Calculations on RuMo2TiN2 [#44] with LDA yield a density of states within about 0.2 eV of the Fermi level of 0.524 states/eV per atom.
Calculations on C22H30CdCl2N10O6S2 [#2] with r2SCAN+rVV10 yield an electrons per atom (filled shells, Cl 3p) of 5.7 and a band centre from the valence band top (filled shells, Cl 3p) of -1.38 eV.
With r²SCAN, we obtain for Hf3Co4Si4 [Immm] a site moments (Co) of 0.56 μB.
Calculations on AlCu2Ni6 [#136] with r²SCAN yield a magnetic moment of 0.23 μB per atom.